Calculated properties

Calculations on GeO₄Si (F4̄3m, cubic) with GGA-PBE yield a unit-cell volume of 470.6 Å³ and a number of formula units Z of 4.
Calculations on Hf3ZrC2N2 (P4mm) with WC yield a unit-cell volume of 96.02 Å³ and a number of formula units Z of 1.
Calculations on MoNiSi₃Zr (Amm2, orthorhombic) with MACE-MPA-0 (machine-learned potential) yield a cell volume V (Z = 2) of 179.1 Å³.
Calculations on MoNbS₄ (P6̄m2, hexagonal) with r²SCAN+rVV10 yield a unit cell volume of 113.0 Å³ and a number of atoms in the cell of 6.
Calculations on Cl₂OV (Imm2, orthorhombic) with r²SCAN+U yield a volume of the conventional unit cell of 158.1 Å³ and a number of formula units Z of 2.
Calculations on Ag₄HfY (P4/mmm, tetragonal) with r2SCAN meta-GGA yield a unit cell volume (Z = 1) of 118.3 Å³.
With r2SCAN meta-GGA, we obtain for Mo₁₃W₂ (P1̄, triclinic) a unit-cell volume (Z = 1) of 235.2 Å³.
With r²SCAN+D3(BJ), we obtain for Se₄TaTi (P3̄m1, trigonal) a unit cell volume of 131.2 Å³ and a number of atoms in the cell of 6.
Calculations on Cd₂Cu₃MgO₆ (P3m1, trigonal) with GGA-PBE yield a conventional cell volume of 157.6 Å³ and a number of atoms in the cell of 12.
Calculations on Ba2EuAu2 (P-3m1) with GGA-PBE yield a unit cell volume (Z = 1) of 208.0 Å³.
With GGA-PBEsol, we obtain for PdCdHgAl (Pm) a cell volume (Z = 2) of 147.2 Å³ and a volume per atom of 18.40 Å³.
Calculations on La₂RhZn₁₆ (R3m, rhombohedral) with r2SCAN meta-GGA yield a unit cell volume (hexagonal axes) of 924.5 Å³ and a number of formula units Z of 3.